Simulation summary

## In4Ga3AlSb8 [P-4m2]
PBEsol results
remark: doubtful
optical extinction coefficient at a wavelength of 589 nm: 1.747
n(193 nm): 0.828